Rb7Au3O2 (I4/mmm) / DFT-r2SCAN / unit-cell volume: 850.1 Å³ / number of formula units Z: 2 / volume per atom: 35.42 Å³
CaV2Se4 (Pnma) / DFT-r2SCAN / volume of the conventional unit cell (28 atoms): 594.4 Å³ / volume per atom: 21.23 Å³
WZrSi2 (Imm2) / DFT-PBEsol / cell volume V: 128.8 Å³ / number of atoms in the cell: 8
SrZnYTaO6 (F-43m) / DFT-PBEsol / unit-cell volume: 494.3 Å³ / number of atoms in the cell: 40
Hf2ZrCu4Si4 (Immm) / DFT-r2SCAN / volume of the unit cell: 321.6 Å³ / number of atoms in the cell: 22 / volume per atom: 14.62 Å³
ThCr2Si2-type BaCo2As2 / DFT-PBE / volume of the conventional unit cell: 198.3 Å³ / number of atoms in the cell: 10
PbHfSb2S2 (P4mm) / DFT-PBE / volume of the conventional unit cell: 149.2 Å³ / number of formula units Z: 1
Pb4HgS3Se2 (I4/mmm) / DFT-PBEsol / cell volume V: 519.9 Å³ / number of formula units Z: 2 / volume per atom: 26.00 Å³
Cs2TiO(P2O7) (Pnma) / DFT-r2SCAN / volume of the unit cell (Z = 4): 945.4 Å³ / volume per atom: 18.18 Å³
PtSi2 (Fm-3m) / optB88-vdW / conventional cell volume (12 atoms): 199.2 Å³ / volume per atom: 16.60 Å³
AgAuS (P21/m) / r2SCAN+rVV10 / unit cell volume: 131.3 Å³ / number of formula units Z: 2
ScGe2 (scandium digermanide) (Cmcm) / DFT-PBEsol / unit cell volume (12 atoms): 213.2 Å³ / volume per atom: 17.76 Å³